Simulation summary

Task: estimate the r2SCAN+rVV10 result for ordered MgTe0.75S0.25 (Pmm2, orthorhombic).
Answer: unit cell volume 242.5 Å³ and number of atoms in the cell 8

Q: What does r2SCAN+rVV10 give for Mg2Ag5Cd (P4/mmm)?
A: The unit cell volume is 141.0 Å³ and the number of formula units Z is 1.

Task: estimate the AM05+U result for Hg2Zn2S3Se (P3m1, trigonal).
Answer: unit cell volume 182.7 Å³, number of formula units Z 1 and volume per atom 22.84 Å³

Task: estimate the LDA result for B27 titanium monosilicide.
Answer: unit cell volume 113.5 Å³ and number of atoms in the cell 8

Task: estimate the r2SCAN-L result for FeSi-type PtAl.
Answer: unit cell volume 117.4 Å³ and number of formula units Z 4

Task: estimate the r2SCAN+U+rVV10 result for Cd3MnCl8 (R-3m, rhombohedral).
Answer: unit cell volume (hexagonal axes) 873.0 Å³ and number of atoms in the cell 36

Q: What does optB88-vdW give for HfPtSi (F-43m, cubic)?
A: The unit cell volume (12 atoms) is 227.3 Å³.

Task: estimate the RPBE result for InGaSeTe (Fmmm, orthorhombic).
Answer: unit cell volume (32 atoms) 1009 Å³ and volume per atom 31.54 Å³

Q: What does GGA-PBEsol give for CrNiAl2 (P4/mmm, tetragonal)?
A: The unit cell volume is 49.94 Å³, the number of atoms in the cell is 4 and the volume per atom is 12.48 Å³.

Task: estimate the GGA-PBEsol result for Hf3Mn2Pd (P4/mmm).
Answer: unit cell volume 95.58 Å³ and number of formula units Z 1

Q: What does r²SCAN give for Sc35NbSb18P18 (P3m1)?
A: The unit cell volume is 1574 Å³, the number of atoms in the cell is 72 and the volume per atom is 21.86 Å³.

Q: What does r²SCAN give for Na2LaIrH8 (P-3m1, trigonal)?
A: The unit cell volume (Z = 1) is 130.8 Å³ and the volume per atom is 10.90 Å³.

Task: estimate the GGA-PBEsol result for AlGaSb2 (P-4m2, tetragonal).
Answer: unit cell volume 115.3 Å³ and number of formula units Z 1

Q: What does r²SCAN give for Cs3Ag3As2 (R-3m, rhombohedral)?
A: The unit cell volume (hexagonal axes, Z = 3) is 800.6 Å³.

Task: estimate the r²SCAN result for CoNi2As4 (C2/m, monoclinic).
Answer: unit cell volume (14 atoms) 207.5 Å³ and volume per atom 14.82 Å³

Task: estimate the PET-OMat-S (machine-learned potential) result for face-centered cubic silver.
Answer: unit cell volume 71.45 Å³ and number of atoms in the cell 4

Task: estimate the r²SCAN result for Ba2SrGe2 (Pnma, orthorhombic).
Answer: unit cell volume (20 atoms) 665.0 Å³

Task: estimate the r2SCAN+D4 result for Sb2SSe2 (C2/m, monoclinic).
Answer: unit cell volume 262.7 Å³ and number of atoms in the cell 10

Q: What does revTPSS give for AuScZn2 (Fm-3m, cubic)?
A: The unit cell volume (Z = 4) is 247.7 Å³ and the volume per atom is 15.48 Å³.

Task: estimate the r²SCAN result for HfGaAl (I41/amd).
Answer: unit cell volume (Z = 8) 411.8 Å³

Q: What does optB88-vdW give for HfTiSiGe (P21/m)?
A: The unit cell volume (8 atoms) is 135.2 Å³.

Q: What does r2SCAN+rVV10 give for Y2TiO5 (P21/m, monoclinic)?
A: The unit cell volume (Z = 2) is 211.7 Å³.

Task: estimate the WC result for GeSi3 (P3m1).
Answer: unit cell volume 165.3 Å³ and number of formula units Z 2

Q: What does SevenNet-l3i5 (machine-learned potential) give for Mn2ZrTiO6 (R3) (remark: not the ground state)?
A: The unit cell volume (hexagonal axes) is 359.5 Å³ and the number of atoms in the cell is 30.